| Formula | Symmetry | Method | Remark | Result |
|---|---|---|---|---|
| Co2Ni5Ru5 | #12 | r²SCAN | doubtful | unit cell volume 286.1 Å³; number of atoms in the cell 24 |
| Al4InN8Sb3 | #160 | PBEsol | - | unit cell volume (hexagonal axes, 48 atoms) 668.4 Å³ |
| CN3Nb2Zr2 | #160 | r2SCAN+D3(BJ)-ATM | - | unit cell volume (hexagonal axes) 275.8 Å³; number of atoms in the cell 24; volume per atom 11.49 Å³ |
| AcBr2I | #63 | r²SCAN | - | unit cell volume (16 atoms) 558.5 Å³; volume per atom 34.91 Å³ |
| Au | I4/mmm | EAM (force field) | - | unit cell volume (2 atoms) 33.71 Å³; volume per atom 16.86 Å³ |
| full-Heusler AlRu2Ti | - | r²SCAN | - | unit cell volume 222.3 Å³; number of atoms in the cell 16 |
| AgAl4Co4Ru | #10 | r²SCAN | doubtful | unit cell volume (Z = 1) 133.1 Å³ |
| NaH3N3C3O3Cl | #160 | r2SCAN+D4 | - | unit cell volume (hexagonal axes) 551.3 Å³; number of atoms in the cell 42; volume per atom 13.13 Å³ |
| vanadium pentoxide | #63 | r2SCAN+U | - | unit cell volume (Z = 4) 413.8 Å³; volume per atom 14.78 Å³ |
| CaCo2B2O | I4/mmm | HSE06 | - | unit cell volume 121.4 Å³; number of formula units Z 2; volume per atom 10.11 Å³ |
| Au2TlY | #225 | PET-OMat-S (machine-learned potential) | - | unit cell volume (16 atoms) 358.3 Å³ |
| N6Ti3V2Zr | #25 | GFN1-xTB (tight binding) | - | unit cell volume 103.9 Å³; number of formula units Z 1 |
| Al3As4Ga | #215 | PBE | doubtful | unit cell volume 189.5 Å³; number of formula units Z 1; volume per atom 23.68 Å³ |
| MgSc2Zr | #123 | vdW-DF3-opt2 | - | unit cell volume (Z = 1) 91.95 Å³ |
| Au10CdSn | C2 | PBEsol | - | unit cell volume 427.1 Å³; number of formula units Z 2 |
| In5PdY3 | #189 | PBEsol | - | unit cell volume 209.5 Å³; number of formula units Z 1 |
| As5NbTi3 | #8 | r2SCAN+rVV10 | - | unit cell volume (Z = 4) 635.8 Å³ |
| CuZr2 | #139 | MACE-MPA-0 (machine-learned potential) | - | unit cell volume 117.4 Å³; number of atoms in the cell 6; volume per atom 19.56 Å³ |
| C2Ta3V | #194 | AM05 | doubtful | unit cell volume 155.5 Å³; number of atoms in the cell 12 |
| LaSi2Tc2 | #139 | PBE | - | unit cell volume (10 atoms) 184.4 Å³; volume per atom 18.44 Å³ |
| LiO2Sc | #194 | PBEsol+U | - | unit cell volume (8 atoms) 98.61 Å³; volume per atom 12.33 Å³ |
| LaPdPt4 | #216 | HISS | - | unit cell volume 432.6 Å³; number of atoms in the cell 24 |
| zinc-blende aluminum arsenide | - | PBE | - | unit cell volume 188.4 Å³; number of formula units Z 4 |
| AsBiIn4PSb | #6 | r²SCAN | - | unit cell volume (8 atoms) 253.8 Å³ |
| Be2CdHgS4 | #156 | PBE | - | unit cell volume (8 atoms) 159.1 Å³ |
| ordered Cs0.5K0.5Br | #166 | r2SCAN+rVV10 | - | unit cell volume (hexagonal axes) 487.0 Å³; number of atoms in the cell 12; volume per atom 40.59 Å³ |
| GeHf2O8Si | #119 | r²SCAN | - | unit cell volume (24 atoms) 266.6 Å³ |
| Al3Ga2N3P2 | #160 | r2SCAN+SOC | - | unit cell volume (hexagonal axes, 30 atoms) 426.3 Å³ |
| N2Ni3Pd3Zn2 | #99 | PBEsol | - | unit cell volume 120.6 Å³; number of atoms in the cell 10 |
| Al2Fe4NbTa | #166 | MACE-MPA-0 (machine-learned potential) | - | unit cell volume (hexagonal axes) 311.5 Å³; number of atoms in the cell 24 |
| sodium hydride | #194 | LDA | - | unit cell volume (4 atoms) 51.98 Å³ |
| cobalt(III) oxide | #60 | r²SCAN | - | unit cell volume 163.0 Å³; number of formula units Z 4 |